Calculated properties

Fr$_{2}$MnBr$_{5}$ (I4mm, #107)
functional: r²SCAN+U+rVV10 shifted to the HSE06 gap
static refractive index n(0): 2.02
high-frequency dielectric constant: 4.06
n(589 nm): 1.74
optical anisotropy Δn in the long-wavelength limit: 0.262
Δn at 589 nm: 0.326
energy at which direct absorption first reaches 1 per micrometre: 1.60 eV

Zr$_{x}$Y$_{1-x}$IrSi (x = 0.25) (Pnma, #62), random mixed crystal
functional: DFT (r2SCAN)
formation enthalpy: -1.14 eV per atom

ordered Ga$_{0.875}$Al$_{0.125}$P (F$\bar{4}$3m, #216)
functional: DFT (r2SCAN)
fixed-lattice dE_CBM/dT at 300 K: -0.18 meV/K
zero-point renormalization of the conduction band minimum at fixed lattice parameters: -39 meV
CBM renormalization at 300 K without thermal expansion: -74 meV

Zr$_{3}$ON (R$\bar{3}$, #148)
functional: DFT (LDA)
density of states within about 0.2 eV of the Fermi energy: 0.497 states/eV per atom

P2/c ZnWO4(110) on P43212 ZnP2(001)
functional: r²SCAN+rVV10
ideal work of separation (W$_{sep}$): 0.646 J m⁻²
minimum distance across the interface d$_{min}$: 1.98 Å
interface dipole: 1.12 eV

BaGaAl (P4/nmm)
functional: DFT (r2SCAN)
Ba 5p PDOS per atom integrated over occupied states: 5.9
occupied Ba 5p band centre relative to E$_{F}$: -14.15 eV
Ga 4s PDOS per atom integrated over occupied states: 1.3
occupied Ga 4s band centre relative to E$_{F}$: -5.92 eV
Ga 4p PDOS per atom integrated over occupied states: 2.8
occupied Ga 4p band centre relative to E$_{F}$: -2.22 eV

defect chalcopyrite zinc indium selenide, positive charge carriers (holes)
functional: r²SCAN + SOC
S (600 K, doping 1e+18 cm⁻³): 629 μV K⁻¹
S (600 K, doping 1e+19 cm⁻³): 432 μV K⁻¹
S (600 K, doping 1e+20 cm⁻³): 246 μV K⁻¹
S (600 K, doping 1e+21 cm⁻³): 104 μV K⁻¹

Ti$_{5}$Nb (Amm2, #38)
functional: DFT (r2SCAN)
free-carrier plasma frequency: 2.80 eV
root-mean-square Fermi velocity: 2.27 ×10⁵ m/s
resistivity–mean free path product (ρλ): 15.2 ×10⁻¹⁶ Ω m²
lowest plasma frequency ω$_{p}$: 2.17 eV
maximum plasma energy ħω_p: 3.55 eV
electrical resistivity times electron mean free path (ρ·λ) for transport along the best axis: 9.46 ×10⁻¹⁶ Ω m²